Calculated properties

Task: estimate the HSE06 + SOC result for the In0.25Ga0.75N–In0.0625Al0.9375N heterointerface grown on GaN(0001) (remark: this method failed a lab check: barrier for holes).
Answer: valence band offset ΔE_v (positive if lower in In0.0625Al0.9375N) 0.781 eV